{"compound": "Pd₁₂CuGa₃ intermetallic", "space_group": "P4/mmm", "method": "DFT-r2SCAN", "mean atoms-in-molecules (AIM) charge on Pd [e]": -0.20, "mean atoms-in-molecules (AIM) charge on Cu [e]": 0.32, "mean atoms-in-molecules (AIM) charge on Ga [e]": 0.70}
{"compound": "Zn₃In₂O₆ (zinc indium oxide)", "space_group": "P2₁/m", "method": "DFT-r2SCAN", "electron m* (∥ b) [m_e]": 0.20, "electron effective mass along the a axis [m_e]": 0.20, "me* (⊥ ab) [m_e]": 0.23}